DFT results

AlIn5Sb4As2 (P3m1) / PBEsol / shear modulus (Hill average): 21.29 GPa / Young's modulus (Hill average): 55.49 GPa / elastic constant C11: 76.14 GPa / elastic constant C12: 36.18 GPa / elastic constant C13: 26.03 GPa / elastic constant C33: 94.34 GPa
ScMgGaAl (Pmmm) / r²SCAN / shear modulus: 64.6 GPa / Young's modulus: 150 GPa / Poisson ratio: 0.17 / density: 3.79 g/cm³ / hydrostatic bulk modulus: 74.7 GPa / universal anisotropy index: 0.11
CeSbBr6 (C2/m) / r²SCAN+rVV10 / electron mass (along [10−1]): 1.5 m_e / electron mass (along [101]): 13 m_e
ZnCu2SiTe4 (I-4) / r²SCAN+rVV10 / shear modulus: 28 GPa / Young's modulus: 73 GPa
Zr2TaAlC2 (P63/mmc) / r²SCAN / density: 7.64 g/cm³ / energy above competing phases: 41 meV/atom / cohesive energy: 7.15 eV/atom / states at Fermi level: 0.39 per eV per atom
PtRh2Co (I-4m2) / PBEsol / density of states within about 0.2 eV of the Fermi level: 1.376 states/eV per atom / mean Fermi velocity: 3.139 10⁵ m/s / spin polarisation near the Fermi level: -14.43 % / largest spin moment on one atom: 1.797 μB
rhombohedral KTbS2(0001)/trigonal MgI2(0001) junction / r²SCAN+rVV10 / work of separation: 0.175 J/m² / shortest distance across: 3.65 Å / interface dipole: -0.387 eV
InSr2NaCl8 (P2/m) / HSE06 / calculated band gap: 4.84 eV
wurtzite GaN (P63mc), B on Ga's site next to Ge on Ga's site / HSE06 (remark: shallow levels aren't counted) / only stable charge: 1 e
NiMnLa2Ge4 (Amm2) / r²SCAN / mean Bader basin volume (La): 22.4 Å³ / mean Bader basin volume (Mn): 14.3 Å³ / mean Bader basin volume (Ni): 14.5 Å³ / mean Bader basin volume (Ge): 22.2 Å³
rocksaline MoMgN2, -1% [0001] uniaxial strain / HSE06 / calculated band gap: 1.17 eV
WYSrNaO6 (F-43m) / r²SCAN / density: 5.70 g/cm³ / energy above competing phases: 71 meV/atom / cohesive energy: 6.10 eV/atom
BaSm2PtO5 (P4/mbm), interstitial O, in the growth that favours it most / r²SCAN with HSE06 band edges (remark: further charges may be stable) / formation energy with Fermi level in mid gap: 1.46 eV
Li4SBr2 (P4122) / r²SCAN shifted to the HSE06 gap / refractive index at 589 nm (across c): 1.78 / refractive index at 589 nm (along c): 1.77
SnGa12Mg3 (P4/mmm) / r²SCAN / calculated band gap with spin-orbit coupling: 0.00 eV
C2P4O4S4F4 (P2/c) / r²SCAN+rVV10 / calculated least direct gap: 4.34 eV
Pt3RhSc2Si4 (P-4m2) / r²SCAN / unscreened plasma energy of free electrons: 4.38 eV / least unscreened plasma energy over polarisations: 4.29 eV / lowest plasmon: 19.48 eV / sunlight absorbed by an opaque piece: 47 % / daylight through a 10 nm film: 28 % / width of hyperbolic range: 0.00 eV
orthorhombic Bi2Al4O9(010)/tetragonal SnO2(100) / r²SCAN+rVV10 with HSE06 band edges / valence offset (film less substrate): 1.35 eV / conduction offset (film less substrate): 2.36 eV
Ca3EuPt2Si6 (P6/mmm) / r²SCAN / electrons per atom (filled shells, Si 3p): 3.1 / band centre from the Fermi level (filled shells, Si 3p): -3.09 eV
SnPbGe2Si8 (P1), +2.4% biaxial strain in the (010) plane / r²SCAN / lattice constant a: 7.111 Å / lattice constant b: 6.936 Å / lattice constant c: 7.140 Å / density: 4.056 g/cm³ / mean distance to the nearest neighbour: 2.427 Å / shortest distance from Ge to its first shell of neighbours: 2.425 Å
WSnCoO6 (P-31c) / r²SCAN+U+rVV10 / magnetic moment: 0.00 μB per atom
AlGaTe2Se (Cmc21) / rVV10 / volume: 28.0 Å³ per atom
Ga3Pd4La2 (Cmce) / r²SCAN / formation energy: -0.84 eV per atom
SnAuPdSb, film with its surfaces parallel to the (11-20) planes, approximately 8 Å thick, with Si on the outermost Sn sites / optB88-vdW / work function: 4.78 eV